Computed values

According to r2SCAN, HfTa₉Nb₂C₆ [P31m] has a volume of 14 Å^3/atom. At the r2SCAN level, K₃Sc(PO₄)₂ [P-3] shows an electron–LO-phonon coupling constant αe of 7.68 and an average LO phonon energy of 51 meV. According to AK13, orthorhombic-I hafnium dioxide has an electron effective mass m* of 1.51 mₑ. According to r2SCAN+rVV10 with HSE06 band edges, Mg incorporated on the Ga sublattice in Ga₅As₃Se₃ [Pmm2] (2g (0, 0.34, 0.01)) (remark: further charges may be stable) has an emission FWHM at 300 K for electron capture in charge state 0 of 0.32 eV. At the r2SCAN level, the (101) face of L10 PtZn [P4/mmm] (PtZn termination above PtZn) shows an E_surf of 1.5 J m-2. At the PBEsol level, NiCuAl₂ [P4/mmm] (under biaxial strain of -1% in the (001) plane) shows a density of electronic states g(E) within roughly 0.2 eV on either side of the Fermi level of 0.227 states/eV per atom, an average electron speed at the Fermi level of 8.959 10⁵ m/s and an E(ε) − E(0) of 1.403 meV atom⁻¹. At the r2SCAN level, Ag5Au6Bi [Immm] shows an unscreened Drude plasma energy of 5.41 eV, a lowest unscreened intraband plasma energy over electric-field directions of 5.30 eV, a plasmonic quality factor −ε1/ε2 at 633 nm of 1.3, a percentage of solar radiation absorbed by an opaque slab of 24 %, a visible light transmittance of a 10 nm film of 32 % and an energy width ΔE of the hyperbolic window of 0.00 eV. At the r2SCAN+rVV10 level, Tl₂AgInBr₆ [P2₁/c] shows an In NQCC (absolute value) of 23.3 MHz and a highest-frequency In NQR line of 3.79 MHz. According to r2SCAN, wurtz-stannite ZnAg₂SiS₄ has a hole effective mass (harmonic mean over directions) of 1.033 mₑ. According to HSE06 with spin–orbit coupling, holes in Cu2InAlSe4 [I-42m] has a thermoelectric power (TEP) at 600 K with doping of 1e+18 per cubic centimetre of 639 μV K⁻¹, a thermoelectric power (TEP) at 600 K with doping of 1e+19 per cubic centimetre of 442 μV K⁻¹, a thermoelectric power (TEP) at 600 K with doping of 1e+20 per cubic centimetre of 255 μV K⁻¹ and a thermoelectric power (TEP) at 600 K with doping of 1e+21 per cubic centimetre of 114 μV K⁻¹. At the r2SCAN with HSE06 band edges level, vanadium incorporated on the Li sublattice in hexagonal trilithium phosphide (Wyckoff 4f, x = 1/3, y = 2/3, z = 0.58) shows a trap level Et − Ev (2+/+) of 0.39 eV, a trap depth Ec − Et (2+/+) of 0.92 eV, a trap level Et − Ev (+/0) of 1.30 eV and a trap depth Ec − Et (+/0) of 0.01 eV. According to r2SCAN, TiCuZn₆ [P4/mmm] has a C11 of 196 GPa, a C12 of 47.1 GPa, a C13 of 91.1 GPa, a C33 of 151 GPa, a C44 of 73.5 GPa and a C66 of 33.6 GPa.